According to optB88-vdW, ZrPtS4 (space group P2/m) (-1% uniaxial strain along [001]) has a CBM effective mass of 0.44 m_e.
According to r2SCAN, orthorhombic MoNa3O3N (space group Pmn2_1) has a CBM effective mass of 2.50 m_e.
According to r²SCAN+U, triclinic Mn6O7F5 (space group P1) has a CBM effective mass of 13.00 m_e.
According to HSE06, monoclinic InTl2Sc3Se6 (space group C2/m) has a CBM effective mass of 0.82 m_e.
At the r²SCAN+U level, TlFeTeO6 (space group P-31c) shows a CBM effective mass of 0.26 m_e.
At the HSEsol level, trigonal indium selenoiodide (space group P3m1) (using the InSeBr cell parameters) shows a CBM effective mass of 0.34 m_e.
According to TM, trigonal ordered Hf0.75Zr0.25S1.25Se0.75 (space group P3m1) (remark: doubtful: the gap is so narrow that the bands may be inverted) has a CBM effective mass of 0.48 m_e.
At the HSE06 level, pyrite platinum pernitride shows a CBM effective mass of 0.65 m_e.
According to r2SCAN, trigonal ordered Mg0.125Zn0.875O (space group P3m1) has a CBM effective mass of 0.24 m_e.
According to r²SCAN+rVV10, ZrP2S6 (space group R3) has a CBM effective mass of 1.60 m_e.
At the r2SCAN level, monoclinic CaSiP2O8 (space group C2/m) shows a CBM effective mass of 0.54 m_e.
At the HISS level, triclinic SbPbF7 (space group P-1) shows a CBM effective mass of 0.99 m_e.
At the r²SCAN+rVV10 level, hexagonal ordered Sr0.5Ca0.5Te (space group P6_3/mmc) shows a CBM effective mass of 0.44 m_e.
According to r2SCAN, Na3Ca3GaP4 (space group P63mc) has a CBM effective mass of 0.40 m_e.
According to r2SCAN, trigonal BaMg2SbBi (space group P3m1) has a CBM effective mass of 0.34 m_e.
According to r²SCAN+rVV10, monoclinic C10H8MnO6 (space group C2/c) has a CBM effective mass of 7.30 m_e.
At the r2SCAN level, cubic K4H3F (space group Pm-3m) shows a CBM effective mass of 0.54 m_e.
According to r²SCAN+rVV10, monoclinic AcCeRb2Se4 (space group P2/m) has a CBM effective mass of 24.00 m_e.
According to r²SCAN+rVV10, K3La2ScS6 (space group C2/m) has a CBM effective mass of 0.78 m_e.
At the PBEsol level, In2GaAl3N6 (space group P31m) shows a CBM effective mass of 0.18 m_e.
According to r²SCAN+rVV10, monoclinic C12H9Br2O4P (space group Pc) has a CBM effective mass of 8.00 m_e.
At the r2SCAN level, KSr2Ta3O10 (space group P4/mmm) shows a CBM effective mass of 0.44 m_e.
At the r2SCAN level, monoclinic CsBr2F7 (space group P2_1/c) shows a CBM effective mass of 21.00 m_e.
According to r²SCAN+rVV10, Na2Y(CO3)2(OH) (space group C2/c) has a CBM effective mass of 2.10 m_e.